formula  space group  method  remark  calculated energy band gap [eV]
PtCd2O4  Cmmm  HSE06  doubtful  1.7